Calculated properties

1. BaMg6Zn2 (P2/m): vdW-DF-cx volume of the conventional unit cell (Z = 1) 227.2 Å³, volume per atom 25.25 Å³
2. low cristobalite (SiO2): Tersoff (force field) unit cell volume 183.7 Å³, number of atoms in the cell 12
3. Sr3NiZn2Sb4 (P-1): r2SCAN unit cell volume (20 atoms) 542.4 Å³
4. Ba2PdH (R-3m): PBEsol unit cell volume (hexagonal axes) 341.3 Å³, number of atoms in the cell 12